Simulation summary

Q: What does PBEsol give for gallium substituting for boron in AlB2-type ScB2 (1 out of 16)?
A: The density of states within about 0.4 eV of the Fermi level is 0.313 states/eV per atom.

Task: estimate the r2SCAN result for Pt2Pd2Sr2P3 (I-4m2).
Answer: elastic constant (C11) 179 GPa, elastic constant (C12) 85.4 GPa, elastic constant (C13) 81.5 GPa, elastic constant (C33) 211 GPa, elastic constant (C44) 47.1 GPa and elastic constant (C66) 45.6 GPa